DFT results

SrPbF<sub>4</sub> [#166] | HSE06+BSE | binding energy of the lowest direct exciton 1.238 eV | energy of the lowest bright exciton 5.101 eV | refractive index at 589 nm with excitons 1.810
C7H6N4S [P-1] | HSE06+BSE | binding energy of the lowest direct exciton 1.254 eV | energy of the lowest bright exciton 1.675 eV
LiN3 [C2/m] | G0W0+BSE | binding energy of the lowest direct exciton 2.950 eV | energy of the lowest bright exciton 6.812 eV | refractive index at 589 nm with excitons 1.732
LiIO3 [P63] | HSE06+BSE | binding energy of the lowest direct exciton 1.073 eV | energy of the lowest bright exciton 4.240 eV | refractive index at 589 nm with excitons 2.091; vs experiment: refractive index = 1.86 (single crystal)
BaZrAs2O8 [C2/m] | HSE06+BSE | binding energy of the lowest direct exciton 1.019 eV | energy of the lowest bright exciton 4.863 eV | refractive index at 589 nm with excitons 1.861
LiK2AlCl6 [Fm-3m] | HSE06+BSE | binding energy of the lowest direct exciton 0.900 eV | refractive index at 589 nm with excitons 1.815
Cs<sub>2</sub>AlH<sub>5</sub> [#123] | G0W0+BSE | binding energy of the lowest direct exciton 0.898 eV | refractive index at 589 nm with excitons 1.830
AlGa<sub>3</sub>Si<sub>4</sub>O<sub>14</sub> [#1] | HSE06+BSE | binding energy of the lowest direct exciton 0.801 eV | refractive index at 589 nm with excitons 1.718
C<sub>2</sub>H<sub>4</sub>N<sub>2</sub>O<sub>2</sub> [#14], at 1.5 GPa | HSE06+BSE | binding energy of the lowest direct exciton 1.656 eV | refractive index at 589 nm with excitons 1.848
GaNbO<sub>4</sub> [#82], uniaxial strain ∥ [110]: +2%, transverse dimensions constant | G0W0+BSE | binding energy of the lowest direct exciton 2.566 eV | energy of the lowest bright exciton 5.200 eV | refractive index at 589 nm with excitons 1.637
BaSnF6 [Fm-3m], +1.6% biaxial strain in the (001) plane | HSE06+BSE | binding energy of the lowest direct exciton 3.381 eV | energy of the lowest bright exciton 5.423 eV | refractive index at 589 nm with excitons 1.416
GeSiO<sub>4</sub> [#82] | HSE06+BSE | binding energy of the lowest direct exciton 1.605 eV | energy of the lowest bright exciton 5.804 eV | refractive index at 589 nm with excitons 1.590
Na<sub>3</sub>TeO<sub>3</sub>F<sub>3</sub> [#146], at 3 GPa | HSE06+BSE | binding energy of the lowest direct exciton 2.328 eV | energy of the lowest bright exciton 3.449 eV
LaYO<sub>3</sub> [#11], at the lattice parameters of LaScO<sub>3</sub> | HSE06+BSE (remark: doubtful) | binding energy of the lowest direct exciton 0.633 eV | refractive index at 589 nm with excitons 2.042
ZnBH<sub>5</sub> [#15] | HSE06+BSE | binding energy of the lowest direct exciton 0.542 eV | refractive index at 589 nm with excitons 2.091
COSe [R3m], +4.5% biaxial strain in the (10-10) plane | HSE06+BSE | binding energy of the lowest direct exciton 3.844 eV | energy of the lowest bright exciton 3.888 eV
CaF<sub>2</sub> [#225] | HSE06+BSE | binding energy of the lowest direct exciton 1.227 eV | refractive index at 589 nm with excitons 1.528; vs experiment: exciton binding energy = 1 eV (single crystal, from exciton peak to conduction band bottom, spectra accuracy about 0.6 eV, X-ray emission/quantum yield spectra), refractive index = 1.4 (at 4000 nm)
Xe [Fm-3m] | HSE06+BSE | binding energy of the lowest direct exciton 1.585 eV | energy of the lowest bright exciton 5.798 eV | refractive index at 589 nm with excitons 1.600; vs experiment: Xe (solid, Fm-3m): exciton binding energy = 1 eV (Γ(3/2) exciton series, VUV absorption exciton series), refractive index = 1.49 (at 488 nm, 60 K)
CsK2BiF6 [R3] | HSE06+BSE | binding energy of the lowest direct exciton 2.010 eV | energy of the lowest bright exciton 4.356 eV | refractive index at 589 nm with excitons 1.633
double perovskite Sr2AlTaO6 [Fm-3m], +2% uniaxial strain along [110] | HSE06+BSE | binding energy of the lowest direct exciton 0.689 eV | reflectance at 589 nm 13.85 % | refractive index at 589 nm 2.186
CIN [#160] | HSE06+BSE | binding energy of the lowest direct exciton 2.088 eV | energy of the lowest bright exciton 3.768 eV | refractive index at 589 nm with excitons 1.954
RbN<sub>3</sub> [#140], at the lattice parameters of CsN<sub>3</sub> | HSE06+BSE | binding energy of the lowest direct exciton 3.193 eV | energy of the lowest bright exciton 4.258 eV
C4Cl6 [R-3m], at 4.5 GPa | HSE06+BSE | binding energy of the lowest direct exciton 1.445 eV | energy of the lowest bright exciton 4.452 eV | refractive index at 589 nm with excitons 1.951
scheelite-type BaMoO<sub>4</sub> [#88] | HSE06+BSE | binding energy of the lowest direct exciton 2.054 eV | energy of the lowest bright exciton 3.974 eV | refractive index at 589 nm with excitons 1.939
Sr<sub>2</sub>CaMgCl<sub>8</sub> [#65] | HSE06+BSE | binding energy of the lowest direct exciton 1.030 eV | refractive index at 589 nm with excitons 1.805
2H-AgAlO<sub>2</sub> | HSE06+BSE | binding energy of the lowest direct exciton 0.317 eV | refractive index at 589 nm with excitons 2.464
BaSiF<sub>6</sub> [#225] | HSE06+BSE | binding energy of the lowest direct exciton 2.058 eV | refractive index at 589 nm with excitons 1.348
(11-20)-oriented SrBeSbH surface [#156], 4.2 Å thick film | HSE06+BSE | binding energy of the lowest direct exciton 1.172 eV | energy of the lowest bright exciton 1.315 eV
SrTa<sub>2</sub>O<sub>6</sub> [#12] | HSE06+BSE | binding energy of the lowest direct exciton 1.064 eV | energy of the lowest bright exciton 4.900 eV | refractive index at 589 nm with excitons 2.015
K3Mg2F7 [I4/mmm] | G0W0+BSE | binding energy of the lowest direct exciton 2.004 eV | energy of the lowest bright exciton 9.669 eV | onset of strong absorption (10 per μm) 9.466 eV | reflectance at 589 nm 2.839 % | refractive index at 589 nm 1.405 | refractive index at 193 nm 1.475
Li<sub>7</sub>O<sub>2</sub>I<sub>3</sub> [#139] | HSE06+BSE | binding energy of the lowest direct exciton 0.412 eV | energy of the lowest bright exciton 5.023 eV | refractive index at 589 nm with excitons 2.218